Within r2SCAN with HSE06 band edges, Mo vacancy in WMoO6 in Amm2 (remark: From another starting structure this defect rearranged the whole cell, so a lower form exists, its energies are upper limits, and its levels may be wrong) is found to have a number of unpaired electrons (q = +1) of 1, a number of unpaired electrons (q = 0) of 0.00, a number of unpaired electrons (q = -1) of 1, a number of unpaired electrons (q = -2) of 2 and a number of unpaired electrons (q = -6) of 0.00.

Within r2SCAN+rVV10 with HSE06 band edges, the O_As defect in chalcopyrite MgSnAs2 is found to have a number of unpaired electrons (q = +1) of 0.00, a number of unpaired electrons (q = 0) of 1 and a number of unpaired electrons (q = -1) of 0.00.

The S_N defect in rock-salt aluminium nitride was studied in r2SCAN with HSE06 band edges, where its number of unpaired electrons (q = +1) equals 0.00, its number of unpaired electrons (q = 0) equals 1 and its number of unpaired electrons (q = -1) equals 2.

Within r2SCAN with HSE06 band edges, the Au_Sb defect in AuSbO3 in C2/m (remark: The perfect crystal gains by a distortion that a defect or a carrier set off in another calculation, so it is probably unstable at 0 K, and these numbers are for the undistorted form) is found to have a number of unpaired electrons (q = 0) of 2 and a number of unpaired electrons (q = -1) of 1.

Within r2SCAN+rVV10 with HSE06 band edges, F on Se's site in 2H-MoSe2 in P63/mmc (remark: The perfect crystal gains by a distortion that a defect or a carrier set off in another calculation, so it is probably unstable at 0 K, and these numbers are for the undistorted form) is found to have a number of unpaired electrons (q = +1) of 0.00, a number of unpaired electrons (q = 0) of 1 and a number of unpaired electrons (q = -1) of 0.00.

Within r2SCAN with HSE06 band edges, the N_O defect in Sr3(BO3)P in P63/mmc (remark: further charges may be stable) is found to have a number of unpaired electrons (q = 0) of 1 and a number of unpaired electrons (q = -1) of 0.00.

Within r2SCAN with HSE06 band edges, the N_O defect in X1 phase yttrium oxyorthosilicate (4e (0.29, 0.07, 0.34)) is found to have a number of unpaired electrons (q = +3) of 0.00, a number of unpaired electrons (q = +2) of 1, a number of unpaired electrons (q = +1) of 0.00, a number of unpaired electrons (q = 0) of 1 and a number of unpaired electrons (q = -1) of 0.00.

Within r2SCAN with HSE06 band edges, F vacancy in RbSbBrF3 in P-1 (site 2i at 0.22 0.26 0.7) is found to have a number of unpaired electrons (q = +1) of 0.00, a number of unpaired electrons (q = 0) of 1 and a number of unpaired electrons (q = -1) of 0.00.

Within r2SCAN with HSE06 band edges, the N_Sb defect in yttrium platinum antimonide in F-43m is found to have a number of unpaired electrons (q = 0) of 0.00 and a number of unpaired electrons (q = -1) of 1.

Within r2SCAN with HSE06 band edges, the O_N defect in Ca5Si2N6 in C2/m (Wyckoff 8j, x = 0.24, y = 0.15, z = 0.86) is found to have a number of unpaired electrons (q = +1) of 0.00, a number of unpaired electrons (q = 0) of 1 and a number of unpaired electrons (q = -1) of 0.00.

Fe on Zr's site in Sr2ZrO4 in Pbam was studied in r2SCAN with HSE06 band edges (remark: further charges may be stable), where its number of unpaired electrons (q = +1) equals 3, its number of unpaired electrons (q = 0) equals 4, its number of unpaired electrons (q = -1) equals 5 and its number of unpaired electrons (q = -2) equals 4.

Be on B's site in CaB5O8(OH)·H2O in P21/c (site 4e at 0.09 0.15 0.55) was studied in r2SCAN+rVV10 with HSE06 band edges (remark: further charges may be stable), where its number of unpaired electrons (q = 0) equals 1 and its number of unpaired electrons (q = -1) equals 0.00.